Simulation summary

Compound & Space group & Method & r2SCAN valence-band split-off energy [eV] & Valence-band-edge spin splitting calculated with r²SCAN [meV] & r2SCAN Rashba coefficient αR at the valence band maximum [eV Å] & Proportion of spin along one axis at the top of the valence band (r2SCAN meta-GGA) [%] & Overall proportion of VBM spin polarization along one axis from r2SCAN [%] \\
\hline
triclinic Lu3 Se5 Te1 Y1 & P1 & r2SCAN with spin-orbit coupling & 0.583 & 3 & 0.17 & 100 & 99 \\